Calculations on RbKAuBi (space group No. 11) with LDA yield a unit cell volume of 267.6 Å³ and a number of formula units Z of 2. Calculations on HfGeO4 (space group No. 65) with PBEsol yield a unit cell volume of 131.1 Å³, a number of formula units Z of 2 and a volume per atom of 10.92 Å³. Calculations on LaB4 (space group No. 127) with r2SCAN yield a unit cell volume (20 atoms) of 225.2 Å³. With r2SCAN, we obtain for CsPtF4 (space group No. 123) a unit cell volume (Z = 1) of 112.1 Å³. With r2SCAN+D3(BJ), we obtain for TeOS (space group No. 11) a unit cell volume of 112.1 Å³ and a number of formula units Z of 2. Calculations on RbC9 (space group No. 67) with r2SCAN yield a unit cell volume (160 atoms) of 2069 Å³. Calculations on AgBTe2 (space group No. 12) with HISS yield a unit cell volume of 400.3 Å³ and a number of atoms in the cell of 16. With PBEsol, we obtain for Ag3Sb (space group No. 187) a unit cell volume of 76.81 Å³ and a number of atoms in the cell of 4. Calculations on Li4Mn2P3 (space group No. 5) with r2SCAN yield a unit cell volume of 582.5 Å³, a number of atoms in the cell of 36 and a volume per atom of 16.18 Å³. Calculations on Ta3Re3BeSi2 (space group No. 189) with r2SCAN yield a unit cell volume (9 atoms) of 127.4 Å³ and a volume per atom of 14.16 Å³. Calculations on Hf2TaN3 (space group No. 71) with r2SCAN yield a unit cell volume of 135.0 Å³ and a number of formula units Z of 2. With LDA, we obtain for La (space group Im-3m) a unit cell volume (2 atoms) of 67.03 Å³. With r2SCAN, we obtain for Ho5Os4Ge10 (space group No. 127) a unit cell volume of 723.5 Å³ and a number of formula units Z of 2. With r2SCAN, we obtain for Zn2STe (space group R3m) a unit cell volume (hexagonal axes, 24 atoms) of 574.4 Å³. With r2SCAN, we obtain for Ba2CaUO6 (space group No. 225) a unit cell volume of 658.5 Å³ and a number of formula units Z of 4. With r2SCAN+rVV10, we obtain for C10H18O2 (space group No. 5) a unit cell volume of 938.4 Å³ and a number of atoms in the cell of 120.